Simulation summary

Pb5SnS6 in No. 10 was studied in DFT (PBEsol), where its cell volume V (12 atoms) equals 303.1 Å³ and its volume per atom equals 25.26 Å³.
ScTiSnN in No. 164 was studied in PET-OMAD-S (machine-learned potential), where its volume of the unit cell (Z = 2) equals 121.5 Å³ and its volume per atom equals 15.18 Å³.
cubic perovskite CsSnCl3 was studied in rev-vdW-DF2, where its cell volume V equals 171.2 Å³, its number of atoms in the cell equals 5 and its volume per atom equals 34.25 Å³.
TbH3 in P-3c1 was studied in r2SCAN meta-GGA, where its unit-cell volume (24 atoms) equals 232.6 Å³.